Simulation summary

According to r2SCAN meta-GGA, Bi2CuO4 (I4/mmm) has an energy above hull of 115 meV/atom, a cohesive energy of 3.88 eV/atom, a density of 9.44 g/cm³ and a formation energy with spin-orbit coupling of -0.905 eV/atom. Measurements on Bi2CuO4 (kusachiite, P4/ncc) find a density of 8.64 g/cm³ (X-ray density). At the r2SCAN meta-GGA level, Tb(CH3ON)2(HCO2)3 (C2) (remark: 4f levels left out) shows an energy above hull of 122 meV/atom and a density of 2.57 g/cm³. At the r²SCAN+rVV10 level, NaMgPuCl6 (P-31c) shows an energy above hull of 38 meV/atom, a cohesive energy of 3.91 eV/atom, a density of 3.61 g/cm³ and a formation energy with spin-orbit coupling of -2.288 eV/atom. According to r2SCAN meta-GGA, SrI2·H2O (Pnma) has an energy above hull of 0.0 meV/atom, a cohesive energy of 3.51 eV/atom, a density of 4.18 g/cm³ and a formation energy with spin-orbit coupling of -1.531 eV/atom. Experiment gives it a formation enthalpy of -212.2 kcal/mol for SrI2(H2O)1, or -1.534 eV/atom (single crystal, 298 K). At the r²SCAN+rVV10 level, Ra2CuUS5 (Cmc21) shows an energy above hull of 22 meV/atom, a cohesive energy of 4.96 eV/atom, a density of 6.29 g/cm³ and a formation energy with spin-orbit coupling of -1.758 eV/atom. According to r2SCAN meta-GGA, Sm3InS6 (Pnnm) (remark: 4f levels left out) has an energy above hull of 0.0 meV/atom and a density of 5.63 g/cm³. According to r²SCAN+U, K3Mg2MnF9 (P-3m1) has an energy above hull of 1 meV/atom and a density of 3.27 g/cm³. According to r²SCAN+rVV10, CsHBr2 (I4/mcm) has an energy above hull of 5 meV/atom, a cohesive energy of 2.71 eV/atom and a density of 3.66 g/cm³. At the r2SCAN meta-GGA level, pyroxene-type BiGaO3 shows an energy above hull of 16 meV/atom, a cohesive energy of 4.41 eV/atom, a density of 7.79 g/cm³ and a formation energy with spin-orbit coupling of -1.593 eV/atom. According to r2SCAN meta-GGA, FrBrF4 (Immm) has an energy above hull of 0.0 meV/atom, a density of 5.08 g/cm³ and a formation energy with spin-orbit coupling of -1.725 eV/atom. According to r²SCAN+rVV10, C8H18N4O5 (C2) has an energy above hull of 245 meV/atom, a cohesive energy of 4.27 eV/atom and a density of 1.50 g/cm³. At the r²SCAN+rVV10 level, (H5O2)2(SO4) (P-421c) shows an energy above hull of 0.0 meV/atom, a cohesive energy of 3.74 eV/atom and a density of 1.68 g/cm³. According to r²SCAN+U, Y2NpO6 (Immm) has an energy above hull of 8 meV/atom and a density of 7.55 g/cm³. According to r²SCAN+rVV10, P4S6 (P21/m) has an energy above hull of 15 meV/atom, a cohesive energy of 3.46 eV/atom and a density of 2.23 g/cm³. According to r2SCAN meta-GGA, α-LiGaO2 (R-3m) has an energy above hull of 38 meV/atom, a cohesive energy of 4.70 eV/atom and a density of 5.13 g/cm³. In experiments on LiGaO2 (orthorhombic, class 2mm, Pna21), the density is 4.19 g/cm³. According to r2SCAN meta-GGA, LaTa2O5N (Pc) has an energy above hull of 31 meV/atom, a cohesive energy of 7.36 eV/atom, a density of 8.37 g/cm³ and a formation energy with spin-orbit coupling of -3.039 eV/atom. According to r2SCAN meta-GGA, Sr2Ir(OH)8 (P21/c) has an energy above hull of 0.0 meV/atom, a cohesive energy of 4.27 eV/atom, a density of 4.63 g/cm³ and a formation energy with spin-orbit coupling of -1.537 eV/atom. At the r2SCAN meta-GGA level, Rb4OsO4 (I4/m) shows an energy above hull of 0.0 meV/atom, a cohesive energy of 3.91 eV/atom, a density of 5.29 g/cm³ and a formation energy with spin-orbit coupling of -1.412 eV/atom. According to r²SCAN+rVV10, Cs3KCu2P2 (Pm) has an energy above hull of 13 meV/atom, a cohesive energy of 2.74 eV/atom and a density of 4.27 g/cm³. At the r2SCAN meta-GGA level, La3ReO8 (Cmcm) shows an energy above hull of 17 meV/atom, a cohesive energy of 6.59 eV/atom, a density of 7.19 g/cm³ and a formation energy with spin-orbit coupling of -3.084 eV/atom. At the r²SCAN+rVV10 level, NaTlTeBr6 (P-31c) shows an energy above hull of 44 meV/atom, a cohesive energy of 2.47 eV/atom, a density of 4.41 g/cm³ and a formation energy with spin-orbit coupling of -0.787 eV/atom. According to r2SCAN meta-GGA, SnP2O7 (P21/c) has an energy above hull of 0.0 meV/atom, a cohesive energy of 5.23 eV/atom, a density of 3.57 g/cm³ and a formation energy with spin-orbit coupling of -2.231 eV/atom. According to r²SCAN+U, MoP2O7 (Pa-3) has an energy above hull of 42 meV/atom and a density of 3.16 g/cm³. According to r²SCAN+U, Li3MgNi3O8 (P1) has an energy above hull of 73 meV/atom and a density of 4.35 g/cm³.